DFT results

compound & space group & functional & calculated energy gap [eV] & measured \\
\hline
PdIn2 & Fm-3m & r2SCAN-L & 0.00 & - \\
TaSe2 & R-3m & HSEsol & 0.00 & TaSe2 (phase not stated): band gap = 0 eV (a metal, no gap) \\